| Compound | Symmetry | Theory | Remark | Result | experiment |
|---|---|---|---|---|---|
| Ti-Pt-Ga compound TiPt₆Ga | P4/mmm, tetragonal | r2SCAN | - | ΔE_hull 0.0 meV per atom; cohesive energy Ec 5.93 eV atom⁻¹; total density of states (TDOS) at EF 0.50 per eV per atom; band value of the electronic specific heat coefficient 9.44 mJ/(mol K²); D_calc 17.84 g cm⁻³; formation energy per atom including spin-orbit coupling -0.699 eV atom⁻¹ | - |
| scandium manganese aluminum boride Sc₂Mn₅AlB₂ | P4/mbm, tetragonal | r2SCAN | - | ΔE_hull 63 meV per atom; cohesive energy Ec 4.35 eV atom⁻¹; total density of states (TDOS) at EF 0.55 per eV per atom; band value of the electronic specific heat coefficient 12.9 mJ/(mol K²); D_calc 5.29 g cm⁻³ | - |
| Mg-Nb-Pt compound Mg₃NbPt₄ | P4/mmm, tetragonal | r2SCAN | - | ΔE_hull 15 meV per atom; cohesive energy Ec 5.13 eV atom⁻¹; total density of states (TDOS) at EF 0.36 per eV per atom; band value of the electronic specific heat coefficient 6.72 mJ/(mol K²); D_calc 12.55 g cm⁻³; formation energy per atom including spin-orbit coupling -0.818 eV atom⁻¹ | - |
| Mn-Co compound MnCo₃ | I4/mmm, tetragonal | r2SCAN | - | ΔE_hull 7 meV per atom; cohesive energy Ec 4.46 eV atom⁻¹; total density of states (TDOS) at EF 0.75 per eV per atom; band value of the electronic specific heat coefficient 7.04 mJ/(mol K²); D_calc 8.36 g cm⁻³ | - |
| Sr-Mg-In compound Sr₃Mg₂In₇ | R-3m, rhombohedral | r2SCAN | - | ΔE_hull 75 meV per atom; cohesive energy Ec 2.56 eV atom⁻¹; total density of states (TDOS) at EF 0.40 per eV per atom; band value of the electronic specific heat coefficient 11.4 mJ/(mol K²); D_calc 5.53 g cm⁻³ | - |
| strontium lanthanum indium nitride SrLa₂InN | P4/mmm, tetragonal | r²SCAN+rVV10 | - | ΔE_hull 23 meV per atom; cohesive energy Ec 4.52 eV atom⁻¹; total density of states (TDOS) at EF 0.47 per eV per atom; band value of the electronic specific heat coefficient 5.55 mJ/(mol K²); D_calc 6.00 g cm⁻³ | - |
| dysprosium cobalt silicide DyCoSi | Pnma, orthorhombic | r2SCAN | - | ΔE_hull 42 meV per atom; total density of states (TDOS) at EF 0.65 per eV per atom; band value of the electronic specific heat coefficient 4.56 mJ/(mol K²); D_calc 8.37 g cm⁻³; net non-4f magnetic moment 0.00 μB per formula unit | - |
| Ba-Pd-Sn compound BaPdSn₂ | R-3m, rhombohedral | r2SCAN | - | ΔE_hull 11 meV per atom; cohesive energy Ec 3.90 eV atom⁻¹; total density of states (TDOS) at EF 0.36 per eV per atom; band value of the electronic specific heat coefficient 3.36 mJ/(mol K²); D_calc 6.94 g cm⁻³; formation energy per atom including spin-orbit coupling -0.735 eV atom⁻¹ | - |
| Sr-Mg-Al compound SrMg₁₆Al₁₂ | I-43m, cubic | r2SCAN | - | ΔE_hull 19 meV per atom; cohesive energy Ec 2.53 eV atom⁻¹; total density of states (TDOS) at EF 0.34 per eV per atom; band value of the electronic specific heat coefficient 23.2 mJ/(mol K²); D_calc 2.27 g cm⁻³ | - |
| Er-Pt-In compound ErPt₄In | F-43m, cubic | r2SCAN | 4f levels left out | ΔE_hull 102 meV per atom; total density of states (TDOS) at EF 0.59 per eV per atom; band value of the electronic specific heat coefficient 8.28 mJ/(mol K²); D_calc 16.32 g cm⁻³; formation energy per atom including spin-orbit coupling -0.846 eV atom⁻¹ | - |
| Ba-La-Au compound BaLa₄Au₅ | P4/mmm, tetragonal | r2SCAN | - | ΔE_hull 56 meV per atom; cohesive energy Ec 4.31 eV atom⁻¹; total density of states (TDOS) at EF 0.75 per eV per atom; band value of the electronic specific heat coefficient 17.8 mJ/(mol K²); D_calc 10.02 g cm⁻³; formation energy per atom including spin-orbit coupling -0.837 eV atom⁻¹ | - |
| aluminum tin sulfide AlSnS₂ | R-3m, rhombohedral | r2SCAN | - | ΔE_hull 81 meV per atom; cohesive energy Ec 4.03 eV atom⁻¹; total density of states (TDOS) at EF 0.16 per eV per atom; band value of the electronic specific heat coefficient 1.52 mJ/(mol K²); D_calc 4.12 g cm⁻³; formation energy per atom including spin-orbit coupling -0.832 eV atom⁻¹ | - |
| La2IrPt3Al4 | P-4m2 | r2SCAN | - | ΔE_hull 9 meV per atom; cohesive energy Ec 5.79 eV atom⁻¹; total density of states (TDOS) at EF 0.69 per eV per atom; band value of the electronic specific heat coefficient 16.3 mJ/(mol K²); D_calc 10.04 g cm⁻³; formation energy per atom including spin-orbit coupling -1.145 eV atom⁻¹ | - |
| HfTa2Co9 | R-3m | r2SCAN | - | ΔE_hull 63 meV per atom; cohesive energy Ec 5.49 eV atom⁻¹; total density of states (TDOS) at EF 1.15 per eV per atom; band value of the electronic specific heat coefficient 32.6 mJ/(mol K²); D_calc 11.67 g cm⁻³; formation energy per atom including spin-orbit coupling -0.094 eV atom⁻¹ | - |
| La-Co-Bi compound La₇Co₂Bi₃ | Cmmm, orthorhombic | r²SCAN+rVV10 | - | ΔE_hull 77 meV per atom; cohesive energy Ec 4.57 eV atom⁻¹; total density of states (TDOS) at EF 0.63 per eV per atom; band value of the electronic specific heat coefficient 17.8 mJ/(mol K²); D_calc 7.93 g cm⁻³; formation energy per atom including spin-orbit coupling -0.617 eV atom⁻¹ | - |
| Zr3IrGa3Ge2 | P-62m | r2SCAN | - | ΔE_hull 92 meV per atom; cohesive energy Ec 5.17 eV atom⁻¹; total density of states (TDOS) at EF 0.62 per eV per atom; band value of the electronic specific heat coefficient 13.05 mJ/(mol K²); D_calc 8.74 g cm⁻³; formation energy per atom including spin-orbit coupling -0.671 eV atom⁻¹ | - |
| niobium cobalt boride NbCoB | Pnma, orthorhombic | r2SCAN | - | ΔE_hull 47 meV per atom; cohesive energy Ec 6.30 eV atom⁻¹; total density of states (TDOS) at EF 0.67 per eV per atom; band value of the electronic specific heat coefficient 4.77 mJ/(mol K²); D_calc 8.30 g cm⁻³ | - |
| lanthanum copper silicide La₃Cu₂Si₃ | Cmcm, orthorhombic | r2SCAN | - | ΔE_hull 47 meV per atom; cohesive energy Ec 4.86 eV atom⁻¹; total density of states (TDOS) at EF 0.78 per eV per atom; band value of the electronic specific heat coefficient 14.72 mJ/(mol K²); D_calc 5.78 g cm⁻³ | - |
| strontium ruthenium oxide Sr₃Ru₂O₇ | Ccce, orthorhombic | r2SCAN | - | ΔE_hull 0.0 meV per atom; cohesive energy Ec 5.39 eV atom⁻¹; total density of states (TDOS) at EF 0.24 per eV per atom; band value of the electronic specific heat coefficient 6.8 mJ/(mol K²); D_calc 6.09 g cm⁻³ | Sommerfeld coefficient 220 mJ/(mol K²) (specific heat) |
| rubidium silver fluoride Rb₂Ag₂F₅ | P4/mmm, tetragonal | r2SCAN | - | ΔE_hull 17 meV per atom; cohesive energy Ec 3.33 eV atom⁻¹; total density of states (TDOS) at EF 0.23 per eV per atom; band value of the electronic specific heat coefficient 4.77 mJ/(mol K²); D_calc 4.94 g cm⁻³ | - |
| chromium tantalum nitride Cr₅Ta₃N₄ | P4mm, tetragonal | r2SCAN | - | ΔE_hull 69 meV per atom; cohesive energy Ec 5.79 eV atom⁻¹; total density of states (TDOS) at EF 0.26 per eV per atom; band value of the electronic specific heat coefficient 7.4 mJ/(mol K²); D_calc 10.84 g cm⁻³; formation energy per atom including spin-orbit coupling -0.751 eV atom⁻¹ | - |
| CuP₂Se₆ | C2/c, monoclinic | r²SCAN+rVV10 | - | ΔE_hull 62 meV per atom; cohesive energy Ec 3.08 eV atom⁻¹; total density of states (TDOS) at EF 0.42 per eV per atom; band value of the electronic specific heat coefficient 9.00 mJ/(mol K²); D_calc 4.60 g cm⁻³ | - |
| La2CoSe | Cmcm | r²SCAN+rVV10 | - | ΔE_hull 98 meV per atom; cohesive energy Ec 5.10 eV atom⁻¹; total density of states (TDOS) at EF 0.38 per eV per atom; band value of the electronic specific heat coefficient 3.64 mJ/(mol K²); D_calc 6.33 g cm⁻³ | - |
| YPt4 | Imma | r2SCAN | - | ΔE_hull 37 meV per atom; cohesive energy Ec 6.20 eV atom⁻¹; total density of states (TDOS) at EF 0.64 per eV per atom; band value of the electronic specific heat coefficient 7.55 mJ/(mol K²); D_calc 16.84 g cm⁻³; formation energy per atom including spin-orbit coupling -0.792 eV atom⁻¹ | - |